First-principles data

According to r2SCAN+rVV10, C6H5N3O2 (P212121, No. 19) has a volume of the unit cell (Z = 4) of 606.7 Å³ and a volume per atom of 9.480 Å³.